Calculated properties

Li2AlGaS3Se in P1 was studied in PET-OMat-S+D3(BJ) (machine-learned potential), where its speed of sound (shear waves, polycrystal) equals 2.705 km s⁻¹ and its Debye temperature from elastic constants equals 331.1 K.
Cu$_{2}$PbCaF$_{8}$ in I$\bar{4}$ was studied in r2SCAN+U, where its E$_{f}$ equals -2.6 eV per atom.